Compound	Symmetry	Functional	Unit cell volume (16 atoms) [Å³]
InGaSe2	Cc	SevenNet-l3i5 (machine-learned potential)	454.2